Computed values

Crystal; Symmetry; Method; Spin-only magnetisation [T]
TiNiPtGa; I-4m2; r2SCAN+SOC; 0.21
La2Fe3Co; R-3m; r2SCAN+SOC; 0.80
Ti2Fe3Si; P63/mmc; r2SCAN+SOC; 0.61
C32H26Mn2N4O10; P-1; r2SCAN+SOC; 0.17